Simulation summary

PBE0 gives CdHgZnS3 (P3m1) (-1.2% biaxial strain in the (0001) plane) a calculated band gap of 2.02 eV. r2SCAN+rVV10 gives LaPSeS3 (P21/c) a net magnetization of 0.00 μB per atom. r2SCAN+rVV10 gives Th$_{2}$Te (I4/mmm, no. 139) a cell volume per atom of 31.7 Å^3/atom. Experimentally, ScRu (Pm-3m) has a Young's modulus of 155 GPa (B2). GGA-PBE predicts that B2 ScRu (Pm-3m) has an elastic shear modulus of 53 GPa and a Young modulus of 142 GPa. r2SCAN meta-GGA gives SrFe2O2S2 (P-3m1) a crystallographic density D$_{x}$ of 3.67 g/cc, a decomposition energy ΔE$_{d}$ (compound minus competing phases) of 98 meV per atom and an energy of cohesion of 4.79 eV per atom. r2SCAN+rVV10 predicts that Li$_{2}$BiInSe$_{4}$ (I-4m2, no. 119) has a crystallographic density D$_{x}$ of 5.95 g/cc, an energy of cohesion of 3.27 eV per atom and a total DOS at the Fermi energy of 0.036 per eV per atom. r2SCAN meta-GGA predicts that VWRe (P4mm) has a cell volume per atom of 14.5 Å^3/atom. GGA-PBEsol gives LaGa$_{6}$ (Pm-3m, no. 221) a cell volume per atom of 28.1 Å^3/atom. GGA-PBEsol gives Au$_{3}$Cd (P6$_{3}$/mmc, no. 194) a calculated band gap of 0.00 eV. VASP (PBEsol) gives Σ5(210) Mo GB with two segregated C atoms a grain-boundary energy γ$_{GB}$ of -2.17 J/m², a GB embrittlement potency of -0.462 eV per solute and an excess volume per GB area ΔV/A of 0.567 Å. r2SCAN+rVV10 predicts that RaCuP (P63/mmc) has an electric field gradient V$_{zz}$ at the Cu site of 13.34 10²¹ V/m², an asymmetry parameter of the electric field gradient at the copper site of 0.00, a ⁶³Cu nuclear quadrupole resonance frequency of 35.48 MHz and a C$_{Q}$(⁶³Cu) of 70.95 MHz. PBEsol+DMFT at 600 K with a fixed double counting predicts that MnGaGe (P4/nmm, no. 129) (double counting: fixed, kelvin: 600) has a magnetic-ion share of the DMFT DOS at the gap edge where that share is smaller (0 if gapless or if a wide band sets the gap) of 0.0 %.